According to r2SCAN, LiBa2Fe2N3 (110) (space group C2/c) (top layer N, then Fe) has an outer atoms move out from slab middle (N) of -0.97 Å.
According to r2SCAN, L21 Ni2MnIn (100) (top layer a half layer of Ni, then MnIn) has an outer atoms move out from slab middle (Ni) of -0.32 Å.